First-principles data

Formula & System & Method & Remark & Defect formation energy E_f in the 0 charge state [eV] & Defect formation energy E_f in the -1 charge state [eV] & Defect formation energy E_f in the -2 charge state [eV] \\
\hline
amorphous Si2N2O & In on Si's site, mean over sites, Fermi level at the valence band's top, against tetragonal In and Si & DFT-r2SCAN & the same calculation in HSE06 failed its lab check in oxides; a learned potential made the glass & 5.23 & 5.54 & 9.15 \\